Calculated properties

Within HSE, Cs2CuInCl6 [Fm-3m] is found to have a cell volume of 1101 Å³ and a number of atoms in the cell of 40.
Within GGA-PBE, BiAl3O6 [Pm, #6] is found to have a unit cell volume (10 atoms) of 122.7 Å³.
Rb2LiDyBr6 [Fm-3m, #225] was studied in r2SCAN+rVV10, where its conventional cell volume equals 1277 Å³ and its number of formula units Z equals 4.
Within r2SCAN+rVV10, Cs2Na2BaSb2 [R-3m, #166] is found to have a conventional cell volume (hexagonal axes, 21 atoms) of 824.5 Å³ and a volume per atom of 39.26 Å³.
AuSnTe [P3m1] was studied in r2SCAN+rVV10, where its volume of the conventional unit cell (Z = 1) equals 75.63 Å³.
Within GGA-PBEsol, La4RuCu3 [Pmm2] is found to have a cell volume (8 atoms) of 187.5 Å³.
Within PET-OMat-S (machine-learned potential), CaPdBi [Pnma, #62] is found to have a unit-cell volume (Z = 4) of 297.8 Å³.
Within r²SCAN, HfNb2Pt [P42/mmc] is found to have a volume of the unit cell of 143.6 Å³ and a number of atoms in the cell of 8.
Within r2SCAN+D3(BJ)-ATM, In7PAs6 [R3m, #160] is found to have a unit cell volume (hexagonal axes, Z = 3) of 1166 Å³ and a volume per atom of 27.77 Å³.
Within r²SCAN, LuSn2NbO6 [R3] is found to have a unit cell volume (hexagonal axes) of 537.9 Å³, a number of formula units Z of 3 and a volume per atom of 17.93 Å³.
Within GGA-PBEsol, Sr2ZrRuO6 [I4/m, #87] is found to have a unit cell volume (Z = 2) of 255.3 Å³.
MgAsTe2Br [C2/m, #12] was studied in AM05, where its cell volume V (20 atoms) equals 608.7 Å³ and its volume per atom equals 30.43 Å³.
Within r²SCAN, CaZnOS (calcium zinc oxysulfide) [P63mc, #186] is found to have a unit-cell volume of 138.1 Å³, a number of atoms in the cell of 8 and a volume per atom of 17.26 Å³.
Within GGA-PBEsol, NaYS2 [R-3m] is found to have a volume of the conventional unit cell (hexagonal axes, 12 atoms) of 265.1 Å³.
Cs3Ca2Br4Cl3 [I4/mmm, #139] was studied in r2SCAN0, where its volume of the conventional unit cell equals 905.3 Å³ and its number of formula units Z equals 2.
LiSrIrH6 [F-43m, #216] was studied in AM05+SOC, where its unit cell volume (36 atoms) equals 384.9 Å³.
COSe [R3m, #160] was studied in PBEsol+D3 (remark: doubtful: it relaxed to a cell whose proportions differ from the given one's by over 8%), where its cell volume V (hexagonal axes) equals 177.0 Å³ and its number of atoms in the cell equals 9.
Sc3AlN4 [P-43m, #215] was studied in HSE, where its unit cell volume equals 106.6 Å³ and its number of atoms in the cell equals 8.
Within HSE, CuAlSTe [Ama2] is found to have a unit cell volume (32 atoms) of 735.1 Å³.
Li3NbSeTe3 [R3m, #160] was studied in GGA-PBEsol, where its conventional cell volume (hexagonal axes, 24 atoms) equals 793.1 Å³.
Cd3HgZnTe5 [P1, #1] was studied in GGA-PBEsol, where its unit-cell volume equals 658.3 Å³ and its number of formula units Z equals 2.
Within r²SCAN, Li3BiO4 [I-43m, #217] is found to have a volume of the conventional unit cell of 653.4 Å³ and a number of formula units Z of 8.
Within GGA-PBEsol, BaCu2Se2 [Pnma] is found to have a unit-cell volume (Z = 4) of 414.9 Å³.
Hg3Mg3Se4S2 [Cm] was studied in GGA-PBEsol, where its unit-cell volume equals 631.8 Å³ and its number of atoms in the cell equals 24.
Within GGA-PBEsol, NaGeSb [P3m1] is found to have a unit cell volume of 81.89 Å³ and a number of formula units Z of 1.
CaSb2S3O [Cm, #8] was studied in GGA-PBEsol, where its unit cell volume equals 336.5 Å³, its number of formula units Z equals 2 and its volume per atom equals 24.03 Å³.
A15 V3Au [Pm-3n] was studied in GGA-PBEsol, where its volume of the conventional unit cell equals 111.1 Å³ and its number of formula units Z equals 2.
Heusler Co2MnSi [Fm-3m, #225] was studied in GGA-PBE, where its unit cell volume (Z = 4) equals 178.4 Å³.
Within HSE, K2AlF5 (potassium pentafluoroaluminate) [P4/mmm, #123] is found to have a cell volume (Z = 1) of 132.9 Å³.
ScTaC2 [P4/mmm, #123] was studied in PET-OMAD-S (machine-learned potential), where its conventional cell volume equals 45.13 Å³, its number of atoms in the cell equals 4 and its volume per atom equals 11.28 Å³.
Sr2GaSe4 [P21/c] was studied in PET-OMat-S (machine-learned potential), where its unit cell volume equals 1597 Å³ and its number of atoms in the cell equals 56.
Within GGA-PBEsol, SrTeO4 (strontium tellurate) [P2/c, #13] is found to have a unit cell volume of 174.3 Å³ and a number of atoms in the cell of 12.